Simulation summary

Within WC, ZrTa3C4 (Pm-3m) is found to have a conventional cell volume of 90.90 Å³ and a number of formula units Z of 1. Within DFT (PBEsol), PtAl4 (I4/m) is found to have a conventional cell volume (Z = 2) of 151.2 Å³. Within DFT (r2SCAN), V4CuAlC2 (P-6m2) is found to have a conventional cell volume of 92.56 Å³, a number of atoms in the cell of 8 and a volume per atom of 11.57 Å³. Within DFT (PBEsol), Cs3CuO (P63/mmc) is found to have a conventional cell volume (10 atoms) of 373.0 Å³. CsCuUTeSe2 (Cmcm) was studied in r²SCAN+rVV10, where its conventional cell volume (24 atoms) equals 766.6 Å³ and its volume per atom equals 31.94 Å³. SrRuRhGe2 (I-4m2) was studied in DFT (r2SCAN), where its conventional cell volume equals 191.5 Å³ and its number of formula units Z equals 2. Within PBE+U, TmEuB12 (P4/mmm) is found to have a conventional cell volume of 140.4 Å³, a number of formula units Z of 1 and a volume per atom of 10.03 Å³. Within hybrid DFT (HSE06), stannite Ag2CdSnS4 is found to have a conventional cell volume of 397.0 Å³ and a number of atoms in the cell of 16. Within r²SCAN+rVV10, CaCu2S2 (P-3m1) is found to have a conventional cell volume of 84.35 Å³, a number of atoms in the cell of 5 and a volume per atom of 16.87 Å³. TiAuIn2 (P4/mmm) was studied in MS-PBEl, where its conventional cell volume (4 atoms) equals 76.18 Å³. KAgBe2F6 (C2/c) was studied in DFT (r2SCAN), where its conventional cell volume (40 atoms) equals 514.0 Å³. As2OTe2 (P4/nmm) was studied in DFT (PBE), where its conventional cell volume (Z = 2) equals 233.7 Å³. CaCu7O12 (Im-3) was studied in DFT (r2SCAN), where its conventional cell volume equals 375.2 Å³, its number of formula units Z equals 2 and its volume per atom equals 9.380 Å³. Within r²SCAN+U, FeS2O6F2 (P1) is found to have a conventional cell volume (11 atoms) of 138.8 Å³ and a volume per atom of 12.62 Å³. Al2SnSb2 (Pnma) was studied in HSE06+D3, where its conventional cell volume (20 atoms) equals 585.2 Å³ and its volume per atom equals 29.26 Å³. Within DFT (PBE), Nb2VN3 (P-6m2) is found to have a conventional cell volume (Z = 1) of 61.32 Å³.